Ti3Ta in Pmm2 by r2SCAN meta-GGA -> interband ε_2 at 0.5 eV 55, interband ε_2 at 0.75 eV 45, interband ε_2 at 1 eV 41, interband ε_2 at 1.25 eV 30, interband ε_2 at 1.5 eV 26, interband ε_2 at 2 eV 26
CaIn2Bi2 in P63/mmc by r2SCAN meta-GGA -> atomic volume 34.4 Å³/atom
CaGe3S4 in Cmcm by r2SCAN meta-GGA -> V_zz(Ca) -0.60 ×10²¹ V/m², EFG asymmetry (Ca) 0.27, absolute value of eQV_zz/h at the calcium nucleus 0.596 MHz, frequency of the uppermost Ca NQR line 0.127 MHz
Au2BaO4 in I41/a, electrons in the conduction band by r2SCAN + SOC (remark: The electrons are so heavy that they may hop rather than move in bands, which the calculation assumes) -> Seebeck coefficient at 300 K and a carrier concentration of 1e+18 cm⁻³ -737 μV K⁻¹, Seebeck coefficient at 300 K and a carrier concentration of 1e+19 cm⁻³ -539 μV K⁻¹, Seebeck coefficient at 300 K and a carrier concentration of 1e+20 cm⁻³ -342 μV K⁻¹, Seebeck coefficient at 300 K and a carrier concentration of 1e+21 cm⁻³ -152 μV K⁻¹
Fe0.56Co0.27B0.17 glass by r2SCAN meta-GGA (remark: a learned potential made the glass) -> mass per unit volume 7.693 g/cm3, average coordination number Z 12.27, mean nearest-neighbour bond distance 2.476 angstrom, energy of formation 0.027 eV/atom
Zn2La3N3 in I4/mmm by r2SCAN, from the optical spectrum -> intraband plasma energy ħω_p 3.07 eV
Sc2YLaGe2O10 in C2 by DFT (PBEsol) -> calculated band gap 3.68 eV
Sr3Ge2B6O16 in P-1 by r2SCAN+U ΔSCF, scaled to measurement -> estimated lowest 4f→5d absorption energy of Ce³⁺ 3.77 eV
Ca2SrF6 in P-31m, +0.8% isotropic strain within the (0001) plane by DFT (PBEsol) -> strain-induced change in total energy 0.457 meV/atom, average in-plane normal stress (+ tensile, − compressive) 0.553 GPa
CoF2 (cobalt(II) fluoride) in Pnma by r2SCAN+U -> average electron effective mass 24.00 m₀
Ca2PtGa3 in Cm by r2SCAN meta-GGA -> shear modulus 36.2 GPa, modulus of elasticity 92.1 GPa, Poisson ratio (ν) 0.27, crystal density 6.52 g/cm3, bulk modulus −V(∂P/∂V) 66.6 GPa, universal anisotropy index A^U 0.50
ordered CuGaSe1.5S0.5 in C2, hole transport by r2SCAN + SOC (remark: The undoped crystal's own electrons and holes change the coefficient by 10 μV/K or more up to 10¹⁸ per cm³ at 900 K, and the second set's often at heavier doping and lower temperature too. Those values hang on the gap, and on giving electrons and holes the same relaxation time. r2SCAN usually makes a gap too narrow. HSE06 gives these bands a gap of 1.51 eV) -> peak τ-scaled power factor σS²/τ at 300 K 13 ×10¹⁰ W/(m K² s), peak τ-scaled power factor σS²/τ at 600 K 40 ×10¹⁰ W/(m K² s), peak τ-scaled power factor σS²/τ at 900 K 63 ×10¹⁰ W/(m K² s)
AuKC2 in P4/mmm by r2SCAN meta-GGA -> E_f 0.12 eV/atom
Ag3KF4 in Pm-3n by r2SCAN shifted to the HSE06 gap -> zero-frequency electronic refractive index 1.74, high-frequency relative permittivity 3.04, index of refraction n for 589 nm light 1.81, lowest photon energy with direct absorption coefficient α_dir ≥ 1 μm⁻¹ 2.53 eV, calculated onset–gap separation (E_onset − E_gap) 0.59 eV, lowest photon energy with direct absorption coefficient α_dir ≥ 10 μm⁻¹ 4.83 eV
Ga2Sr5 in C2/c by r2SCAN meta-GGA -> stiffness matrix element C44 12.6 GPa, stiffness matrix element C55 11.8 GPa, stiffness matrix element C66 8.8 GPa, stiffness matrix element C15 1.3 GPa, stiffness matrix element C25 0.6 GPa, stiffness matrix element C35 -0.3 GPa
P4/nmm CaHBr(001) on I-42d AgInSe2(103) by r2SCAN+rVV10 -> work of separation per unit area 0.158 J m-2, minimum interfacial distance 3.26 angstrom, interface dipole -0.174 eV